DFT results

Calculations on half-Heusler ScNiSb (F-43m) with AMSET without the carriers' screening of phonons (r²SCAN's bands fitted to HSE06's, with spin-orbit coupling) yield a fraction of hole scattering due to polar phonons in the pure crystal at 600 K of 94 %, an AMSET p-type PF_best/PF_worst at 600 K and the optimal doping for the best axis of 1.0, a doping-optimised p-type AMSET power factor along the most favourable axis at 600 K of 59.0 μW/(cm K²), an AMSET-predicted p-type electrical conductivity at a carrier density of 10¹⁹ cm⁻³ and T = 600 K of 204 S/cm and a hole mobility at p = 10¹⁹ cm⁻³ and 600 K (AMSET) of 115 cm² V⁻¹ s⁻¹.
Calculations on Bi2GeTe4 (R-3m) (temperature: 600, bands: hse06, carriers: holes, doping: 19) with AMSET without the carriers' screening of phonons (r²SCAN's bands fitted to HSE06's, with spin-orbit coupling) yield a fraction of hole scattering due to polar phonons in the pure crystal at 600 K of 85 %, an inverse hole lifetime due to polar phonons in the impurity-free crystal at 600 K of 109.2 per ps, an AMSET-predicted p-type electrical conductivity at a carrier density of 10¹⁹ cm⁻³ and T = 600 K of 112 S/cm and an AMSET thermopower at 600 K for 10¹⁹ cm⁻³ hole doping of 219 uV/K.
Calculations on AgCuSiTe₃ (Cc) (temperature: 600, bands: hse06, carriers: holes, doping: 19) with AMSET without the carriers' screening of phonons (r²SCAN's bands fitted to HSE06's, with spin-orbit coupling) yield a fraction of hole scattering due to polar phonons in the pure crystal at 600 K of 88 %, an inverse hole lifetime due to polar phonons in the impurity-free crystal at 600 K of 27.9 per ps and an AMSET thermopower at 600 K for 10¹⁹ cm⁻³ hole doping of 298 uV/K.